In3GaSe4 (space group Pm) was studied in HSEsol, where its theoretical smallest direct gap equals 0.990 eV.

antifluorite Li2S (space group Fm-3m) was studied in GLLB-SC, where its theoretical smallest direct gap equals 7.045 eV.